Crystal, Symmetry, Functional, Result
AgBi2Se3F, "P2_1/m, #11", DFT (r2SCAN), nearest neighbours (Bi–F) 2.38 Å; nearest neighbours (Ag–Se) 2.84 Å; nearest neighbours (Bi–Se) 2.88 Å
Cu4Au4Ga, "I4/mmm, #139", DFT (r2SCAN), nearest neighbours (Cu–Cu) 2.54 Å; nearest neighbours (Au–Ga) 2.68 Å
K2IrCl6, "Fm-3m, #225", r2SCAN+rVV10, nearest neighbours (Ir–Cl) 2.32 Å; nearest neighbours (K–Cl) 3.40 Å
Na2PbNpF8, "Pmmm, #47", r2SCAN+U, nearest neighbours (Np–F) 2.21 Å; nearest neighbours (Na–F) 2.30 Å; nearest neighbours (Pb–F) 2.45 Å